## rhombohedral AuF$_{6}$Ru (R-3, rhombohedral)
hybrid DFT (HSE06) results
max. atomic spin moment m$_{s}$: 2.104 μB

## Ba5Ti2N6 (P-1), electrons
HSE06 + spin-orbit coupling results
300 K Seebeck coefficient when doped to 1e+18 carriers per cubic centimeter: -508 uV/K
300 K Seebeck coefficient when doped to 1e+19 carriers per cubic centimeter: -312 uV/K
300 K Seebeck coefficient when doped to 1e+20 carriers per cubic centimeter: -134 uV/K
300 K Seebeck coefficient when doped to 1e+21 carriers per cubic centimeter: -36 uV/K

## hexagonal bismuth selenide bromide (BiSeBr) (P6$_{3}$mc, hexagonal), nanosheet, 2L
HSE06+D3 results
cleavage energy E$_{cl}$: 0.19 J m-2

## orthorhombic Au$_{2}$CuIn$_{2}$MgY$_{3}$ (Amm2, orthorhombic)
DFT (r2SCAN) results
average Bader charge of Y: 1.69 e
average Bader charge of Mg: 1.42 e
average Bader charge of Cu: -1.41 e
average Bader charge of Au: -2.11 e
average Bader charge of In: -0.44 e

## monoclinic Cr$_{2}$LiO$_{10}$P$_{3}$ (P2$_{1}$/m, monoclinic)
r²SCAN+U results
energy above the convex hull: 64 meV atom⁻¹
mass density: 3.31 g cm⁻³

## cubic AuCu$_{4}$La (F-43m, cubic)
DFT (r2SCAN) results
reflectance trough wavelength: 450 nm
reflectance R(λ$_{dip}$): 52 %

## CsCaCO3F (P-6m2)
SCAN+rVV10 results
remark: doubtful
harmonic mean of the directional hole effective masses: 1.669 m0

## triclinic Cl$_{4}$HPu (P-1, triclinic)
r²SCAN+rVV10 results
energy above the convex hull: 53 meV atom⁻¹
cohesive energy per atom: 3.72 eV per atom
mass density: 4.48 g cm⁻³
formation enthalpy with spin-orbit coupling: -1.817 eV per atom

## tetragonal Bi$_{5}$InSr$_{2}$ (I4/mmm, tetragonal)
r²SCAN+rVV10 results
⟨V$_{Bader}$⟩(Sr): 19.7 Å³
⟨V$_{Bader}$⟩(In): 29.9 Å³
⟨V$_{Bader}$⟩(Bi): 35.9 Å³

## tetragonal AgMg$_{2}$Pd$_{9}$ (P4/mmm, tetragonal)
DFT (r2SCAN) results
plasma frequency ω$_{p}$: 4.93 eV
root mean square (RMS) electron velocity on the Fermi surface: 3.92 ×10⁵ m/s
figure of merit ρ$_{0λ}$: 10.2 ×10⁻¹⁶ Ω m²
lowest plasma frequency ω$_{p}$: 4.78 eV
largest principal plasma frequency: 5.00 eV
ρλ product along the best axis: 10.0 ×10⁻¹⁶ Ω m²

## tetragonal As$_{2}$CaRhRu (I-4m2, tetragonal)
DFT (r2SCAN) results
Ru 4d PDOS per atom integrated over occupied states: 7.5
Ru 4d-band center vs. E$_{F}$ (occupied states): -2.83 eV
Rh 4d PDOS per atom integrated over occupied states: 8.3
Rh 4d-band center vs. E$_{F}$ (occupied states): -3.34 eV
As 4s PDOS per atom integrated over occupied states: 1.7
As 4s-band center vs. E$_{F}$ (occupied states): -12.16 eV

## AlVO4 (Cmcm)
HSE06+BSE results
binding energy of the lowest Q = 0 exciton: 1.277 eV
spectral position of the lowest-energy bright exciton: 3.470 eV
n at 589 nm including e–h interaction: 2.099